Computed values

Q: What does LDA give for InPd2Zn (P4/mmm, tetragonal)?
A: The lowest q = 0 optical phonon frequency ν_opt (minus sign if imaginary) is 120.0 cm^-1.

Q: What does r2SCAN give for GdFeO3-type RhBiO3?
A: The net magnetization is 0.00 Bohr magnetons per atom.

Q: What does HSE06 give for Mg5Zn2O7 (R-3m)?
A: The ΔE_f is -2.40 eV per atom.

Q: What does r2SCAN+rVV10 give for ErCl3 (C2/m, monoclinic) (remark: 4f levels left out)?
A: The slope of E_g versus pressure is -331 meV/GPa, the calculated volumetric deformation potential of the energy gap is 4.19 eV, the calculated derivative of the smallest direct gap with respect to ln V is 3.87 eV and the bulk modulus (K) is 12.7 GPa.

Q: What does r2SCAN give for Ba2SrP2O8 (R-3m, rhombohedral)?
A: The volume per atom is 14.2 Å³/atom.

Task: estimate the vdW-DF2 result for La2Mn2O5 (Pbam) (+1.5% shear strain between [001] and [010]).
Answer: highest spin magnetic moment among all atomic sites 3.367 μ_B

Task: estimate the r2SCAN result for Cr6AlGaN2 (Fm-3m).
Answer: DOS near E_F (about ±0.2 eV) 0.912 states/eV per atom

Q: What does r2SCAN with spin–orbit coupling give for YVFe2 (P4/mmm)?
A: The V orbital moment for magnetization along the c axis is -0.020 μ_B, the local orbital moment on V for spin quantisation along the a axis is -0.028 μ_B and the local orbital moment on Fe for spin quantisation along the a axis is 0.057 μ_B.

Task: estimate the HSE06 result for In3Ru(001) surface (P42/mnm, tetragonal) (top layer In, then In, from the bulk band edges).
Answer: surface ionization potential 3.91 eV

Task: estimate the r2SCAN result for DyLiP4O12 (C2/c, monoclinic).
Answer: per-axis rms displacement of Li atoms from equilibrium at 298 K 0.114 Å, per-axis rms displacement of Dy atoms from equilibrium at 298 K 0.074 Å, per-axis rms displacement of P atoms from equilibrium at 298 K 0.074 Å and per-axis rms displacement of O atoms from equilibrium at 298 K 0.099 Å

Task: estimate the r2SCAN result for Ta7LaO19 (P-6c2, hexagonal).
Answer: Pugh's ratio B/G 5.56, longitudinal speed of sound 5.45 km s⁻¹, shear wave velocity 2.08 km s⁻¹, average sound speed v_avg 2.35 km s⁻¹, Θ_D 302 K and κ_ph,min 0.99 W m-1 K-1

Task: estimate the r2SCAN result for CaC2-type GdC2.
Answer: net magnetization 0.00 Bohr magnetons per atom